Calculated properties

1. monoclinic hafnium zirconium niobium oxide (HfZr2NbO8) (P2/m, #10): MACE-MPA-0 (machine-learned potential) cell volume V 132.8 Å³, number of formula units Z 1
2. monoclinic sodium gold fluoride (NaAuF2) (P2_1/m, #11): PET-MAD-S 1.6 (machine-learned potential) (remark: doubtful) cell volume V (Z = 2) 110.5 Å³, volume per atom 13.82 Å³
3. cubic ytterbium tin oxide (Yb3SnO) (Pm-3m, #221): r2SCAN+rVV10 cell volume V 105.8 Å³, number of formula units Z 1
4. Ta2P3 (P-6m2): LAK cell volume V 87.33 Å³, number of atoms in the cell 5
5. monoclinic Ac5Sb4F3 (C2, #5): r2SCAN+rVV10 cell volume V (Z = 2) 737.3 Å³
6. tetragonal zinc lead mercury sulfide (ZnPb2HgS4) (P-42m, #111): HSE cell volume V 229.5 Å³, number of formula units Z 1
7. TiV2Cd5B4 (P-6m2): r²SCAN cell volume V 166.1 Å³, number of atoms in the cell 12
8. MnP-type PdSi (Pnma, #62): GGA-PBEsol cell volume V (8 atoms) 116.5 Å³
9. orthorhombic Ti-W-Ru compound TiWRu2 (Cmcm, #63): PET-OMat-S (machine-learned potential) cell volume V 237.9 Å³, number of atoms in the cell 16
10. cubic osmium selenide (OsSe2) (Pa-3, #205): r²SCAN cell volume V 213.2 Å³, number of formula units Z 4
11. tetragonal Ba-La compound Ba3La (P4/mmm, #123): WC cell volume V (Z = 1) 186.8 Å³
12. BaFCl (F-43m): PET-OMAD-S (machine-learned potential) cell volume V 317.6 Å³, number of formula units Z 4, volume per atom 26.46 Å³
13. orthorhombic mercury zinc sulfide (HgZnS2) (Pmn2_1, #31): r²SCAN cell volume V (8 atoms) 179.9 Å³
14. SC16 GaAs: PET-OMAD-S (machine-learned potential) cell volume V (Z = 8) 334.3 Å³
15. orthorhombic GeSnS2 (Amm2, #38): rVV10 cell volume V (8 atoms) 187.3 Å³, volume per atom 23.42 Å³
16. pyrite-type GeN2 (Pa-3): PET-MAD-S 1.6 (machine-learned potential) cell volume V 102.8 Å³, number of atoms in the cell 12, volume per atom 8.567 Å³